Simulation summary

compound; symmetry; method; volume [Å³/atom]
CsNa2Sb; Fm-3m; GGA-PBEsol; 31.9
Pd8Hf; No. 139; r²SCAN; 15.3
Pb3Sb4O9; No. 161; r²SCAN; 18.9
sodium tetrathiotantalate; No. 114; r2SCANh; 23.1
HgPb2O2F2; No. 12; r²SCAN; 18.5
Cu2Cr3SbS8; R-3m; HSE12; 18.1
ZrHf2SiO8; No. 121; GGA-PBEsol; 10.5
GaAgOS; No. 14; r²SCAN; 18.3
AlIn2F5; No. 123; r²SCAN; 18.0
La2SrO2F4; No. 139; r2SCAN+D3(BJ); 14.7
CsAsTeO6; No. 149; r²SCAN; 16.8
pseudocubic Si3P4; No. 215; r²SCAN; 18.7